First-principles data

α-Ta; DFT (LDA); density of states within about 0.2 eV of the Fermi level: 1.308 states/eV per atom; mean Fermi velocity: 6.220 10⁵ m/s; energy relative to the Pm-3n structure: -54.78 meV/atom
CoIrZr$_6$ [No. 139]; DFT-PBEsol; density of states within about 0.2 eV of the Fermi level: 0.914 states/eV per atom; spin polarisation near the Fermi level: -12.73 %; largest spin moment on one atom: 0.962 μB
1T'-TaTe2 [C2/m], at 3 GPa; BEEF-vdW; density of states within about 0.2 eV of the Fermi level: 0.365 states/eV per atom
HfZrInAl [P4mm]; DFT-PBEsol; density of states within about 0.2 eV of the Fermi level: 0.723 states/eV per atom; mean Fermi velocity: 3.977 10⁵ m/s